First-principles data

## InGaZnO4 [P2/m], Zn on Ga's site, an ordered alloy
hybrid DFT (HSE06) results
remark: shallow levels aren't counted
upper limit of the stable charge-state range: 1 e
lowest stable net charge: -1 e

## pyrochlore Bi2Sn2O7 [Fd-3m], -2% biaxial strain in the (110) plane
DFT (PBEsol) results
strain-induced change in total energy: 10.31 meV per atom
average in-plane stress (σxx + σyy)/2 (tensile > 0): -5.887 GPa

## Al4Zn3Ba [P4/mmm, tetragonal]
PET-MAD-S 1.6 (machine-learned potential) results
elastic stiffness c44: 49.98 GPa
Hill-averaged Poisson ratio: 0.238
vL (polycrystal): 4.968 km/s
transverse acoustic velocity vT in polycrystalline form: 2.913 km/s
Debye temperature (elastic): 353.6 K

## Zr4C2SbSe [P-6m2, hexagonal]
DFT (r2SCAN) results
ε″ (interband, 3 eV): 10
ε″ (interband, 5 eV): 11

## Ag6Se2F [C2/m, monoclinic]
DFT (r2SCAN) results
ε″ (interband, 0.5 eV): 0.76
ε″ (interband, 0.75 eV): 2.8
ε″ (interband, 1 eV): 5.4
ε″ (interband, 1.25 eV): 8.9
ε″ (interband, 1.5 eV): 9.6
ε″ (interband, 2 eV): 10

## C20H14ClN [P-1]
r2SCAN+rVV10 results
hole mass mh at 28 degrees from [101]: 6.4 m₀
hole mass mh at 21 degrees from [10−1]: 13 m₀

## B3 BeS, +2% biaxial strain parallel to (110)
DFT (PBEsol) results
volume per atom: 14.6 Å3/atom

## Co6Mn5Ge [Immm, orthorhombic]
DFT (r2SCAN) results
avg. Bader charge (Mn): 0.50 e
avg. Bader charge (Co): -0.41 e
avg. Bader charge (Ge): -0.07 e

## Cu3Ni2 [R-3m, rhombohedral]
DFT (r2SCAN) results
max. atomic-sphere spin moment ms: 0.71 μB

## ThMo6Se8 [R-3]
DFT (r2SCAN) results
E_f: -0.86 eV per atom

## melt-quenched amorphous HfO2, Te_Hf, mean of the individual site values
hybrid DFT (HSE06) results
remark: this method failed its lab check; a learned potential made the glass
E(2+/+) - E_VBM: 2.58 eV
E_CBM - E(2+/+): 3.04 eV
E(+/0) - E_VBM: 1.82 eV
E_CBM - E(+/0): 3.79 eV
E(0/−) - E_VBM: 4.07 eV
E_CBM - E(0/−): 1.54 eV

## ordered InP0.5As0.25Sb0.25 [I-4, tetragonal]
N12-SX results
calculated bandgap energy: 0.84 eV